Calculated properties

Ge₃SSe₂ in No. 71 was studied in PBEsol, where its volume of the conventional unit cell (Z = 2) equals 248.3 Å³. Sm2SiAt2 in R-3m was studied in r2SCAN+rVV10, where its volume of the conventional unit cell (hexagonal axes) equals 526.8 Å³ and its number of formula units Z equals 3. Within r²SCAN, Zr₂CdTeO₈ in No. 65 is found to have a unit cell volume of 304.1 Å³ and a number of atoms in the cell of 24. C₁₆H₃₂Co₃N₆O₁₆S₂ in No. 2 was studied in r2SCAN+rVV10, where its unit cell volume (75 atoms) equals 619.5 Å³.